With r2SCAN+U, we obtain for Fe2AlO2(BO3) (space group Pbam) a magnetic polarization J of 0.55 T. Calculations on NaTl₂IrO₆ (space group R3) with r2SCAN meta-GGA yield a magnetic polarization J of 0.18 T and a spin polarization P at the Fermi energy of -90 %. With r2SCAN meta-GGA, we obtain for VNi₁₄Al (space group P4/mmm) a magnetic polarization J of 0.44 T and a spin polarization P at the Fermi energy of -76 %. With r2SCAN+rVV10, we obtain for Na3CrPu2Te6 (space group C2/m) a magnetic polarization J of 0.42 T.